First-principles data

## Ni<sub>5</sub>Se<sub>6</sub>O<sub>16</sub>H<sub>2</sub>Cl<sub>4</sub> (C2/c)
r²SCAN+U results
E<sub>VBM</sub> − E<sub>VBM</sub>(opposite spin): 0.22 eV
opposite-spin conduction band edge above the CBM: 0.12 eV